## CsNaMnSe3 in P21/m, no. 11
r²SCAN+rVV10 results
nearest neighbours (Mn–Se): 2.33 Å
nearest neighbours (Na–Se): 2.82 Å
nearest neighbours (Cs–Se): 3.60 Å

## MnSb2F8 in C2/m, no. 12
r²SCAN+U+rVV10 results
elastic constant (C46): 10.0 GPa

## Ge3Se4 in C2/m, no. 12
r2SCAN results
volume: 23 Å³ per atom

## NbRu3, slab cut parallel to the (0001) plane, ca. 9 Å thick, outermost ruthenium exchanged for platinum
PBEsol results
work function: 5.3 eV

## (21-1) Sn5O6 surface in P21/c, no. 14
the study of adsorption in HSE06+D4 (starting from r²SCAN+rVV10's structures) results
adsorption energy of CO by HSE06+D4: -0.41 eV

## Rb2PbO2 in P-1
Kwant, on bands from HSE06 with spin-orbit coupling results
tunnelling current at a reverse bias of 0.3 V: -3.7 log₁₀ of A/cm²

## BiIn2AlS6 in C2/c, no. 15
r²SCAN+rVV10 results
hole mass (at 7° from a): 0.82 m_e
hole mass (at 7° from the normal to the ab plane): 1.5 m_e
hole mass (along b): 2.0 m_e

## Li2NpPuBr8 in P-1, no. 2
r²SCAN+rVV10 shifted to the HSE06 gap results
refractive index at 589 nm (at 41° from a): 1.84
refractive index at 589 nm (at 47° from b): 1.92
refractive index at 589 nm (at 16° from c): 1.99

## ScHfCo2Al4 in Amm2
r2SCAN results
remark: metallic, and in good metals electrons carry most of the heat
bulk over shear modulus: 1.84
longitudinal sound speed: 6.13 km/s
transverse sound speed: 3.44 km/s
mean sound speed: 3.83 km/s
Debye temperature: 458 K
minimum lattice thermal conductivity: 1.2 W/(m K)

## CsCoUS3 in Cmcm, no. 63
HSE06 results
calculated least direct gap: 1.81 eV

## CdIn2GeAs4 in I-42m
PBEsol results
shear modulus (Hill average): 27.13 GPa
Young's modulus (Hill average): 70.41 GPa
elastic constant C11: 83.20 GPa
elastic constant C12: 45.49 GPa
elastic constant C13: 46.52 GPa
elastic constant C33: 78.59 GPa

## Ba3Fe2HfO9 in P-3m1, no. 164
r²SCAN+U results
states at the Fermi level per eV per atom of its element (Ba 5d): 0.002
states at the Fermi level per eV per atom of its element (Fe 3d): 0.070
states at the Fermi level per eV per atom of its element (Hf 5d): 0.012
states at the Fermi level per eV per atom of its element (O 2p): 0.13

## Ti4Pd5Al in Pmmm, no. 47
r2SCAN results
elastic constant (C44): 76.3 GPa
elastic constant (C55): 25.2 GPa
elastic constant (C66): 84.5 GPa

## Sr3Ir2Zn3 in Cmcm, no. 63
r2SCAN results
states at Fermi level with spin-orbit coupling: 0.31 per eV per atom

## NaCo2AlF8 in P2/m, no. 10
r²SCAN+U results
quadrupole coupling size (Co): 84.9 MHz
highest NQR line (Co): 16.6 MHz
field gradient Vzz (Al): 1.45 ×10²¹ V/m²
field gradient's asymmetry (Al): 0.01
quadrupole coupling size (Al): 5.15 MHz
highest NQR line (Al): 1.55 MHz

## Li2PbF6 in R3, no. 146, neutral interstitial lithium (Li_i), 36-atom simulation cell
r2SCAN results
calculated widest gap near the Fermi level: 4.135 eV
calculated gap between filled and empty levels: 0.542 eV